Crystal & Symmetry & Method & Result & observed \\
\hline
Ra2ZrTiO6 & Fm-3m & r2SCAN shifted to the HSE06 gap & long-wavelength refractive index 2.18; high-frequency dielectric constant ε∞ 4.75; refractive index at a wavelength of 589 nm 2.25; νd 23; optical absorption edge at 1 μm⁻¹ (direct transitions only) 3.90 eV; calculated optical absorption onset relative to Eg 0.06 eV & - \\
BaTeO4 & P21/c & r2SCAN shifted to the HSE06 gap & long-wavelength refractive index 1.79; high-frequency dielectric constant ε∞ 3.19; refractive index at a wavelength of 589 nm 1.81; Δn(λ → ∞) 0.030; birefringence at a wavelength of 589 nm 0.034; νd 41 & - \\
MoK₂H₇ & C2/c & r2SCAN shifted to the HSE06 gap & long-wavelength refractive index 1.99; high-frequency dielectric constant ε∞ 3.98; refractive index at a wavelength of 589 nm 2.07; Δn(λ → ∞) 0.229; birefringence at a wavelength of 589 nm 0.316; optical absorption edge at 1 μm⁻¹ (direct transitions only) 3.51 eV & - \\
RbKNaCl3 & P21/m & r2SCAN+rVV10 shifted to the HSE06 gap & long-wavelength refractive index 1.55; high-frequency dielectric constant ε∞ 2.41; refractive index at a wavelength of 589 nm 1.57; Δn(λ → ∞) 0.004; birefringence at a wavelength of 589 nm 0.005; νd 50 & - \\
In₂CuRbBr₈ & R3̄ & r2SCAN+rVV10 shifted to the HSE06 gap & long-wavelength refractive index 1.94; high-frequency dielectric constant ε∞ 3.76; refractive index at a wavelength of 589 nm 2.02; Δn(λ → ∞) 0.051; birefringence at a wavelength of 589 nm 0.071; optical absorption edge at 1 μm⁻¹ (direct transitions only) 3.09 eV & - \\
Cr₃TlO₈ & P3̄ & r2SCAN+U shifted to the HSE06 gap & long-wavelength refractive index 2.23; high-frequency dielectric constant ε∞ 4.96; refractive index at a wavelength of 589 nm 2.36; Δn(λ → ∞) 0.025; birefringence at a wavelength of 589 nm 0.060; νd 11 & - \\
In₂Ba₂Si₃O₁₀S & Pca2₁ & r2SCAN shifted to the HSE06 gap & long-wavelength refractive index 1.81; high-frequency dielectric constant ε∞ 3.27; refractive index at a wavelength of 589 nm 1.84; Δn(λ → ∞) 0.038; birefringence at a wavelength of 589 nm 0.043; νd 41 & - \\
CH₄AgClN₂S & Pbca & r2SCAN+rVV10 shifted to the HSE06 gap & long-wavelength refractive index 1.93; high-frequency dielectric constant ε∞ 3.73; refractive index at a wavelength of 589 nm 1.99; Δn(λ → ∞) 0.188; birefringence at a wavelength of 589 nm 0.210; νd 23 & - \\
IrK₃Rb₂O₆ & C2/m & r2SCAN shifted to the HSE06 gap & long-wavelength refractive index 2.43; high-frequency dielectric constant ε∞ 5.92; refractive index at a wavelength of 589 nm 2.14; Δn(λ → ∞) 0.483; birefringence at a wavelength of 589 nm 0.834; optical absorption edge at 1 μm⁻¹ (direct transitions only) 1.37 eV & - \\
PbCdK₂ & Cmcm & r2SCAN shifted to the HSE06 gap & long-wavelength refractive index 3.80; high-frequency dielectric constant ε∞ 14.4; refractive index at a wavelength of 589 nm 2.82; Δn(λ → ∞) 0.921; birefringence at a wavelength of 589 nm 1.057; optical absorption edge at 1 μm⁻¹ (direct transitions only) 0.46 eV & - \\
PuTlGeS₃ & P2₁/m & r2SCAN+rVV10 shifted to the HSE06 gap & long-wavelength refractive index 2.78; high-frequency dielectric constant ε∞ 7.75; refractive index at a wavelength of 589 nm 3.17; Δn(λ → ∞) 0.301; birefringence at a wavelength of 589 nm 0.456; optical absorption edge at 1 μm⁻¹ (direct transitions only) 1.80 eV & - \\
AuEuSrSb & F4̄3m & r2SCAN+rVV10 shifted to the HSE06 gap & long-wavelength refractive index 4.88; high-frequency dielectric constant ε∞ 23.8; refractive index at a wavelength of 589 nm 3.63; optical absorption edge at 1 μm⁻¹ (direct transitions only) 0.83 eV; calculated optical absorption onset relative to Eg 0.31 eV; optical absorption edge at 10 μm⁻¹ (direct transitions only) 0.85 eV & - \\
UNa₃O₄ & I4/mmm & r2SCAN+U shifted to the HSE06 gap & long-wavelength refractive index 1.82; high-frequency dielectric constant ε∞ 3.33; refractive index at a wavelength of 589 nm 1.86; Δn(λ → ∞) 0.101; birefringence at a wavelength of 589 nm 0.100; νd 36 & - \\
Ca3Cr2Si3O12 & Ia-3d & r2SCAN+U shifted to the HSE06 gap & long-wavelength refractive index 1.80; high-frequency dielectric constant ε∞ 3.26; refractive index at a wavelength of 589 nm 1.83; νd 52; optical absorption edge at 1 μm⁻¹ (direct transitions only) 5.44 eV; calculated optical absorption onset relative to Eg 0.08 eV & refractive index 1.86 (garnet (uvarovite), at 589 nm, pure synthetic) \\
Pb2ZnTeO6 & C2/m & r2SCAN shifted to the HSE06 gap & long-wavelength refractive index 2.25; high-frequency dielectric constant ε∞ 5.07; refractive index at a wavelength of 589 nm 2.32; Δn(λ → ∞) 0.013; birefringence at a wavelength of 589 nm 0.016; νd 26 & - \\
Ir₂ZnTe₄ & Fd3̄m & r2SCAN+rVV10 shifted to the HSE06 gap & long-wavelength refractive index 3.65; high-frequency dielectric constant ε∞ 13.3; refractive index at a wavelength of 589 nm 4.47; optical absorption edge at 1 μm⁻¹ (direct transitions only) 1.43 eV; calculated optical absorption onset relative to Eg 0.39 eV; optical absorption edge at 10 μm⁻¹ (direct transitions only) 1.91 eV & - \\